triclinic C<sub>6</sub>H<sub>4</sub>F<sub>8</sub>N<sub>2</sub>O<sub>6</sub> in P-1, (100) biaxial strain, ε = +1.6% by HSE06+D3 -> longest distance from O to its first shell of neighbours 1.424 Å, strain normal to the (100) plane -0.514 %
monoclinic molybdenum oxide dibromide (MoOBr<sub>2</sub>) in C2/m, (100) biaxial strain, ε = +1.2% by r2SCAN+rVV10 -> longest distance from O to its first shell of neighbours 1.906 Å, strain normal to the (100) plane -0.980 %
monoclinic RhSeSO<sub>8</sub> in Cm, at 8 GPa by rev-vdW-DF2 -> longest distance from O to its first shell of neighbours 1.980 Å, change in volume -18.71 %